{"formula": "Mo₃S₅Se", "sg": "Cm", "xc": "PBE+D3(BJ)", "cell volume V [Å³]": 316.7, "number of atoms in the cell": 18, "volume per atom [Å³]": 17.60}
{"formula": "ZnSiSb2", "sg": "I-42d", "xc": "DFT (PBEsol)", "unit cell volume [Å³]": 432.9, "number of formula units Z": 4}
{"formula": "NbGe₂Sb", "sg": "R3m", "xc": "MACE-MPA-0 (machine-learned potential)", "unit cell volume (hexagonal axes, Z = 3) [Å³]": 253.2}
{"formula": "Li₂PdH₆ (lithium palladium hydride)", "sg": "Fm-3m", "xc": "DFT (PBEsol)", "unit-cell volume (Z = 4) [Å³]": 281.5, "volume per atom [Å³]": 7.821}
{"formula": "Mn₂FePdCoNi", "sg": "I4mm", "xc": "DFT (r2SCAN)", "cell volume V [Å³]": 309.0, "number of formula units Z": 4}
{"formula": "ordered PbCdS₀.₅Te₁.₅", "sg": "C2/m", "xc": "MACE-MPA-0 (machine-learned potential)", "conventional cell volume [Å³]": 480.0, "number of atoms in the cell": 16, "volume per atom [Å³]": 30.00}
{"formula": "SiAs₂S₅", "sg": "P2₁/c", "xc": "r²SCAN+rVV10", "unit cell volume (32 atoms) [Å³]": 768.6}
{"formula": "ScAlN2", "sg": "Pmmn", "xc": "DFT (r2SCAN)", "cell volume V [Å³]": 79.31, "number of formula units Z": 2}
{"formula": "ScInSi₂O₇", "sg": "C2", "xc": "MACE-MPA-0 (machine-learned potential)", "cell volume (22 atoms) [Å³]": 268.1}
{"formula": "V₆TeSe", "sg": "P3", "xc": "DFT (r2SCAN)", "unit-cell volume [Å³]": 331.3, "number of formula units Z": 3}
{"formula": "RbIrAs (rubidium iridium arsenide)", "sg": "P4/nmm", "xc": "DFT (r2SCAN)", "unit cell volume (Z = 2) [Å³]": 186.1}
{"formula": "TiNbCN", "sg": "R3m", "xc": "DFT (r2SCAN)", "cell volume V (hexagonal axes, 12 atoms) [Å³]": 125.2}